{"formula": "Sc2ZrN3", "sg": "I4/mmm, tetragonal", "xc": "r2SCAN", "unit cell volume (Z = 2) [Å³]": 139.0, "volume per atom [Å³]": 11.58}
{"formula": "MgYNi4", "sg": "F-43m", "xc": "HSE06", "unit cell volume [Å³]": 335.4, "number of formula units Z": 4, "volume per atom [Å³]": 13.98}
{"formula": "Sc3Ga", "sg": "I4/mmm, tetragonal", "xc": "OFR2", "unit cell volume (8 atoms) [Å³]": 166.3, "volume per atom [Å³]": 20.79}
{"formula": "SnGeP2", "sg": "I-42d", "xc": "MS0", "unit cell volume [Å³]": 363.3, "number of formula units Z": 4, "volume per atom [Å³]": 22.71}
{"formula": "ZrSSe", "sg": "P3m1, trigonal", "xc": "optB88-vdW", "unit cell volume [Å³]": 73.33, "number of formula units Z": 1, "volume per atom [Å³]": 24.44}
{"formula": "BaZrSb6", "sg": "C2/m, monoclinic", "xc": "PET-MAD-S 1.6 (machine-learned potential)", "unit cell volume (16 atoms) [Å³]": 510.4, "volume per atom [Å³]": 31.90}
{"formula": "aluminum sulfide", "sg": "P-3m1, trigonal", "xc": "PBE+D3(BJ)", "unit cell volume [Å³]": 90.68, "number of atoms in the cell": 5}
{"formula": "MgHf4Zn", "sg": "P4/mmm, tetragonal", "xc": "MACE-MPA-0 (machine-learned potential)", "unit cell volume [Å³]": 127.5, "number of formula units Z": 1, "volume per atom [Å³]": 21.26}
{"formula": "RaMnO3", "sg": "P63/mmc, hexagonal", "xc": "r2SCAN+U", "unit cell volume [Å³]": 144.8, "number of atoms in the cell": 10, "volume per atom [Å³]": 14.48}
{"formula": "TaNiCo2Cu2", "sg": "Imm2, orthorhombic", "xc": "r2SCAN", "unit cell volume [Å³]": 144.6, "number of atoms in the cell": 12}
{"formula": "TiNbB2", "sg": "Pmn21, orthorhombic", "xc": "PET-MAD-S 1.6 (machine-learned potential)", "unit cell volume [Å³]": 88.43, "number of atoms in the cell": 8, "volume per atom [Å³]": 11.05}
{"formula": "hafnium silicate", "sg": "Fmmm, orthorhombic", "xc": "PBEsol", "unit cell volume [Å³]": 1127, "number of atoms in the cell": 48}
{"formula": "K4SiGeAs4", "sg": "I222, orthorhombic", "xc": "SCAN+rVV10", "unit cell volume [Å³]": 592.6, "number of formula units Z": 2}
{"formula": "WHfO4", "sg": "Imm2", "xc": "HSE06", "unit cell volume [Å³]": 235.3, "number of atoms in the cell": 12}
{"formula": "lead telluride", "sg": "P63mc, hexagonal", "xc": "LDA", "unit cell volume [Å³]": 270.3, "number of atoms in the cell": 8}
{"formula": "Ba8RhAu2Sb", "sg": "P2/m, monoclinic", "xc": "r2SCAN", "unit cell volume (12 atoms) [Å³]": 588.5, "volume per atom [Å³]": 49.04}
{"formula": "NaLa(CO3)2", "sg": "Pmc21, orthorhombic", "xc": "r2SCAN", "unit cell volume [Å³]": 239.4, "number of atoms in the cell": 20}
{"formula": "Th2Bi", "sg": "I4/mmm, tetragonal", "xc": "r2SCAN+rVV10", "unit cell volume (12 atoms) [Å³]": 379.2}
{"formula": "Ta5Co", "sg": "C2/m, monoclinic", "xc": "r2SCAN", "unit cell volume (Z = 2) [Å³]": 202.4, "volume per atom [Å³]": 16.87}
{"formula": "tetragonal lead titanate", "xc": "PBEsol", "remark": "doubtful: it relaxed to a cell whose proportions differ from the given one's by over 8%", "unit cell volume (5 atoms) [Å³]": 63.54}
{"formula": "Rb2K3BaBr6", "sg": "C2/m, monoclinic", "xc": "r2SCAN+rVV10", "unit cell volume [Å³]": 892.1, "number of formula units Z": 2}
{"formula": "Nb2Ni2GeSi", "sg": "Pmc21, orthorhombic", "xc": "PET-OMat-S (machine-learned potential)", "unit cell volume [Å³]": 168.4, "number of formula units Z": 2}
{"formula": "HfSn3O5", "sg": "Pcca, orthorhombic", "xc": "r2SCAN+rVV10", "unit cell volume [Å³]": 542.5, "number of formula units Z": 4}
{"formula": "NaAlTe2", "sg": "C2/m, monoclinic", "xc": "r2SCAN", "unit cell volume (Z = 4) [Å³]": 580.2}